crystal  symmetry  method  result
Sr5Ca2Sn3N2  Cmmm  DFT-r2SCAN  principal component of the electric field gradient at the calcium site -6.24 ×10²¹ V/m²; calcium electric field gradient (EFG) asymmetry parameter 0.30; absolute value of the nuclear quadrupole coupling constant of calcium 6.15 MHz; position of the highest-frequency peak in the calcium NQR spectrum 1.31 MHz; principal component of the electric field gradient at the nitrogen site 0.69 ×10²¹ V/m²; nitrogen electric field gradient (EFG) asymmetry parameter 0.45
CsLiTcI6  P312  r²SCAN+rVV10  principal component of the electric field gradient at the cesium site -5.54 ×10²¹ V/m²; cesium electric field gradient (EFG) asymmetry parameter 0.01; absolute value of the nuclear quadrupole coupling constant of cesium 0.460 MHz; position of the highest-frequency peak in the cesium NQR spectrum 0.099 MHz; principal component of the electric field gradient at the lithium site 0.00 ×10²¹ V/m²; principal component of the electric field gradient at the technetium site 0.109 ×10²¹ V/m²
Ba2CaWO6  C2/m  DFT-r2SCAN  principal component of the electric field gradient at the barium site -2.07 ×10²¹ V/m²; barium electric field gradient (EFG) asymmetry parameter 0.65; absolute value of the nuclear quadrupole coupling constant of barium 11.8 MHz; position of the highest-frequency peak in the barium NQR spectrum 6.30 MHz; principal component of the electric field gradient at the calcium site 0.24 ×10²¹ V/m²; calcium electric field gradient (EFG) asymmetry parameter 0.92
C14H11CdClN4S  P-1  r²SCAN+rVV10  principal component of the electric field gradient at the cadmium site 6.09 ×10²¹ V/m²; cadmium electric field gradient (EFG) asymmetry parameter 0.61; principal component of the electric field gradient at the sulfur site 21.3 ×10²¹ V/m²; sulfur electric field gradient (EFG) asymmetry parameter 0.19; absolute value of the nuclear quadrupole coupling constant of sulfur 35.8 MHz; position of the highest-frequency peak in the sulfur NQR spectrum 18.0 MHz
K3FeF6  Fm-3m  r²SCAN+U  principal component of the electric field gradient at the iron site 0.00 ×10²¹ V/m²; principal component of the electric field gradient at the fluorine site 4.64 ×10²¹ V/m²; fluorine electric field gradient (EFG) asymmetry parameter 0.00
V6CrPt  Amm2  DFT-r2SCAN  principal component of the electric field gradient at the chromium site -1.13 ×10²¹ V/m²; absolute value of the nuclear quadrupole coupling constant of chromium 4.11 MHz; position of the highest-frequency peak in the chromium NQR spectrum 2.05 MHz
Ba2Au6GeSi  C2/m  DFT-r2SCAN  principal component of the electric field gradient at the barium site -3.39 ×10²¹ V/m²; barium electric field gradient (EFG) asymmetry parameter 0.00; absolute value of the nuclear quadrupole coupling constant of barium 19.3 MHz; position of the highest-frequency peak in the barium NQR spectrum 9.67 MHz
ReO3Cl  P21/c  r²SCAN+rVV10  principal component of the electric field gradient at the rhenium site -6.12 ×10²¹ V/m²; rhenium electric field gradient (EFG) asymmetry parameter 0.72; absolute value of the nuclear quadrupole coupling constant of rhenium 287 MHz; position of the highest-frequency peak in the rhenium NQR spectrum 79.6 MHz; principal component of the electric field gradient at the chlorine site 17.2 ×10²¹ V/m²; chlorine electric field gradient (EFG) asymmetry parameter 0.03
Zr2Ni9Al  P4/mmm  DFT-r2SCAN  principal component of the electric field gradient at the zirconium site 0.46 ×10²¹ V/m²; zirconium electric field gradient (EFG) asymmetry parameter 0.00; absolute value of the nuclear quadrupole coupling constant of zirconium 1.95 MHz; position of the highest-frequency peak in the zirconium NQR spectrum 0.586 MHz; principal component of the electric field gradient at the aluminum site -0.26 ×10²¹ V/m²; aluminum electric field gradient (EFG) asymmetry parameter 0.00
YNi4Ga6  P-6m2  DFT-r2SCAN  principal component of the electric field gradient at the yttrium site -4.63 ×10²¹ V/m²; yttrium electric field gradient (EFG) asymmetry parameter 0.00
Nb4ZnSnC2  P-6m2  DFT-r2SCAN  principal component of the electric field gradient at the zinc site -8.71 ×10²¹ V/m²; zinc electric field gradient (EFG) asymmetry parameter 0.00; absolute value of the nuclear quadrupole coupling constant of zinc 25.7 MHz; position of the highest-frequency peak in the zinc NQR spectrum 7.71 MHz; principal component of the electric field gradient at the tin site -25.9 ×10²¹ V/m²; tin electric field gradient (EFG) asymmetry parameter 0.00
Mn3Ta2S8  Pbam  DFT-r2SCAN  principal component of the electric field gradient at the tantalum site -12.5 ×10²¹ V/m²; tantalum electric field gradient (EFG) asymmetry parameter 0.09; absolute value of the nuclear quadrupole coupling constant of tantalum 956 MHz; position of the highest-frequency peak in the tantalum NQR spectrum 205 MHz
LaZnIn3  I4mm  DFT-r2SCAN  principal component of the electric field gradient at the lanthanum site 4.35 ×10²¹ V/m²; lanthanum electric field gradient (EFG) asymmetry parameter 0.00; absolute value of the nuclear quadrupole coupling constant of lanthanum 21.7 MHz; position of the highest-frequency peak in the lanthanum NQR spectrum 4.64 MHz; principal component of the electric field gradient at the zinc site -0.32 ×10²¹ V/m²; zinc electric field gradient (EFG) asymmetry parameter 0.00
CrCo2ZnC  P4/mmm  DFT-r2SCAN  principal component of the electric field gradient at the chromium site -8.19 ×10²¹ V/m²; chromium electric field gradient (EFG) asymmetry parameter 0.00; absolute value of the nuclear quadrupole coupling constant of chromium 29.7 MHz; position of the highest-frequency peak in the chromium NQR spectrum 14.9 MHz; principal component of the electric field gradient at the cobalt site -5.86 ×10²¹ V/m²; cobalt electric field gradient (EFG) asymmetry parameter 0.30
Ag2CdSnS4  Pc  r²SCAN+rVV10  principal component of the electric field gradient at the cadmium site 1.97 ×10²¹ V/m²; cadmium electric field gradient (EFG) asymmetry parameter 0.98; principal component of the electric field gradient at the tin site -0.74 ×10²¹ V/m²; tin electric field gradient (EFG) asymmetry parameter 0.63
InBF4  Pnma  DFT-r2SCAN  principal component of the electric field gradient at the indium site -0.96 ×10²¹ V/m²; indium electric field gradient (EFG) asymmetry parameter 0.34; absolute value of the nuclear quadrupole coupling constant of indium 17.8 MHz; position of the highest-frequency peak in the indium NQR spectrum 2.95 MHz; principal component of the electric field gradient at the boron site -0.184 ×10²¹ V/m²; boron electric field gradient (EFG) asymmetry parameter 0.40
C26H28Cl2N4O2RuS2  C2  r²SCAN+rVV10  principal component of the electric field gradient at the ruthenium site -6.12 ×10²¹ V/m²; ruthenium electric field gradient (EFG) asymmetry parameter 0.19; absolute value of the nuclear quadrupole coupling constant of ruthenium 68.1 MHz; position of the highest-frequency peak in the ruthenium NQR spectrum 20.3 MHz; principal component of the electric field gradient at the oxygen site 15.3 ×10²¹ V/m²; oxygen electric field gradient (EFG) asymmetry parameter 0.17
ScNb2Fe9  R-3m  DFT-r2SCAN  principal component of the electric field gradient at the scandium site 2.63 ×10²¹ V/m²; scandium electric field gradient (EFG) asymmetry parameter 0.00; absolute value of the nuclear quadrupole coupling constant of scandium 14.0 MHz; position of the highest-frequency peak in the scandium NQR spectrum 3.00 MHz; principal component of the electric field gradient at the niobium site 2.07 ×10²¹ V/m²; niobium electric field gradient (EFG) asymmetry parameter 0.00
Ge2Br3Cl  C2/m  r²SCAN+rVV10  principal component of the electric field gradient at the chlorine site 9.78 ×10²¹ V/m²; chlorine electric field gradient (EFG) asymmetry parameter 0.14; absolute value of the nuclear quadrupole coupling constant of chlorine 19.3 MHz; position of the highest-frequency peak in the chlorine NQR spectrum 9.69 MHz
HfZr5Al2  Pbam  DFT-r2SCAN  principal component of the electric field gradient at the hafnium site -4.31 ×10²¹ V/m²; hafnium electric field gradient (EFG) asymmetry parameter 0.03; absolute value of the nuclear quadrupole coupling constant of hafnium 351 MHz; position of the highest-frequency peak in the hafnium NQR spectrum 75.3 MHz; principal component of the electric field gradient at the aluminum site -0.11 ×10²¹ V/m²; aluminum electric field gradient (EFG) asymmetry parameter 0.17
NbWMo2B4  Amm2  DFT-r2SCAN  principal component of the electric field gradient at the niobium site 1.07 ×10²¹ V/m²; niobium electric field gradient (EFG) asymmetry parameter 0.44; absolute value of the nuclear quadrupole coupling constant of niobium 8.24 MHz; position of the highest-frequency peak in the niobium NQR spectrum 1.35 MHz; principal component of the electric field gradient at the tungsten site 7.51 ×10²¹ V/m²; tungsten electric field gradient (EFG) asymmetry parameter 0.96
GdRuO3  Pnma  DFT-r2SCAN  principal component of the electric field gradient at the gadolinium site -14.8 ×10²¹ V/m²; gadolinium electric field gradient (EFG) asymmetry parameter 0.02; absolute value of the nuclear quadrupole coupling constant of gadolinium 455 MHz; position of the highest-frequency peak in the gadolinium NQR spectrum 228 MHz; principal component of the electric field gradient at the ruthenium site -12.0 ×10²¹ V/m²; ruthenium electric field gradient (EFG) asymmetry parameter 0.68
Zr2Ag3Al2  Cmmm  DFT-r2SCAN  principal component of the electric field gradient at the zirconium site -7.50 ×10²¹ V/m²; zirconium electric field gradient (EFG) asymmetry parameter 0.19; absolute value of the nuclear quadrupole coupling constant of zirconium 31.9 MHz; position of the highest-frequency peak in the zirconium NQR spectrum 9.51 MHz; principal component of the electric field gradient at the aluminum site 1.55 ×10²¹ V/m²; aluminum electric field gradient (EFG) asymmetry parameter 0.26
C5H8AgBrN2  C2/m  r²SCAN+rVV10  principal component of the electric field gradient at the bromine site 23.2 ×10²¹ V/m²; bromine electric field gradient (EFG) asymmetry parameter 0.04; absolute value of the nuclear quadrupole coupling constant of bromine 174 MHz; position of the highest-frequency peak in the bromine NQR spectrum 86.8 MHz
C6H6Cl2KNO3S  P21/c  r²SCAN+rVV10  principal component of the electric field gradient at the potassium site 0.59 ×10²¹ V/m²; potassium electric field gradient (EFG) asymmetry parameter 0.78; absolute value of the nuclear quadrupole coupling constant of potassium 0.859 MHz; position of the highest-frequency peak in the potassium NQR spectrum 0.471 MHz; principal component of the electric field gradient at the nitrogen site 13.0 ×10²¹ V/m²; nitrogen electric field gradient (EFG) asymmetry parameter 0.92
BaSr4Cu2N4  P4/ncc  DFT-r2SCAN  principal component of the electric field gradient at the barium site 27.9 ×10²¹ V/m²; barium electric field gradient (EFG) asymmetry parameter 0.00; absolute value of the nuclear quadrupole coupling constant of barium 159 MHz; position of the highest-frequency peak in the barium NQR spectrum 79.5 MHz; principal component of the electric field gradient at the strontium site -9.78 ×10²¹ V/m²; strontium electric field gradient (EFG) asymmetry parameter 0.47
Na2AgNbSe4  I-42m  DFT-r2SCAN  principal component of the electric field gradient at the niobium site -0.97 ×10²¹ V/m²; niobium electric field gradient (EFG) asymmetry parameter 0.00; absolute value of the nuclear quadrupole coupling constant of niobium 7.54 MHz; position of the highest-frequency peak in the niobium NQR spectrum 1.26 MHz; principal component of the electric field gradient at the selenium site 4.68 ×10²¹ V/m²; selenium electric field gradient (EFG) asymmetry parameter 0.46
CsKMnI4  P21/m  r²SCAN+U+rVV10  principal component of the electric field gradient at the cesium site -3.07 ×10²¹ V/m²; cesium electric field gradient (EFG) asymmetry parameter 0.58; absolute value of the nuclear quadrupole coupling constant of cesium 0.254 MHz; position of the highest-frequency peak in the cesium NQR spectrum 0.053 MHz; principal component of the electric field gradient at the potassium site -0.78 ×10²¹ V/m²; potassium electric field gradient (EFG) asymmetry parameter 0.70
Co2GeSi  P21  DFT-r2SCAN  principal component of the electric field gradient at the germanium site -6.56 ×10²¹ V/m²; germanium electric field gradient (EFG) asymmetry parameter 0.23; absolute value of the nuclear quadrupole coupling constant of germanium 31.1 MHz; position of the highest-frequency peak in the germanium NQR spectrum 5.16 MHz; principal component of the electric field gradient at the silicon site -2.96 ×10²¹ V/m²; silicon electric field gradient (EFG) asymmetry parameter 0.26
MoCr5Rh6  P2/m  DFT-r2SCAN  principal component of the electric field gradient at the molybdenum site -1.40 ×10²¹ V/m²; molybdenum electric field gradient (EFG) asymmetry parameter 0.38; absolute value of the nuclear quadrupole coupling constant of molybdenum 0.744 MHz; position of the highest-frequency peak in the molybdenum NQR spectrum 0.217 MHz
Ca4Al6O13  I-43m  DFT-r2SCAN  principal component of the electric field gradient at the calcium site -3.82 ×10²¹ V/m²; calcium electric field gradient (EFG) asymmetry parameter 0.00; absolute value of the nuclear quadrupole coupling constant of calcium 3.77 MHz; position of the highest-frequency peak in the calcium NQR spectrum 0.808 MHz; principal component of the electric field gradient at the aluminum site 0.28 ×10²¹ V/m²; aluminum electric field gradient (EFG) asymmetry parameter 0.00
Hf2Rh5AlB2  P4/mbm  DFT-r2SCAN  principal component of the electric field gradient at the hafnium site -8.12 ×10²¹ V/m²; hafnium electric field gradient (EFG) asymmetry parameter 0.90; absolute value of the nuclear quadrupole coupling constant of hafnium 662 MHz; position of the highest-frequency peak in the hafnium NQR spectrum 130 MHz; principal component of the electric field gradient at the aluminum site 0.51 ×10²¹ V/m²; aluminum electric field gradient (EFG) asymmetry parameter 0.00